First-principles data

With r2SCAN+rVV10, we obtain for a film of fcc Au (111) on cubic Pd16S7 (110) a smallest cross-interface atomic separation of 2.58 angstrom.
With DFT-r2SCAN, we obtain for Ru3Zr3Ge2B (space group P-62m, hexagonal) a real part of the dielectric function at 633 nm of 14 and an imaginary permittivity ε″ at 633 nm of 30.
Calculations on Na2NiInF7 (space group Pnma) with r2SCAN+U yield a formation energy relative to the convex hull of 0.0 meV/atom and a ρ_calc of 4.19 g cm⁻³.
With r2SCAN+rVV10, we obtain for a film of cubic HfRu (100) on orthorhombic SrV2O6 (100) a smallest cross-interface atomic separation of 1.96 angstrom and an interfacial dipole of -1.68 eV.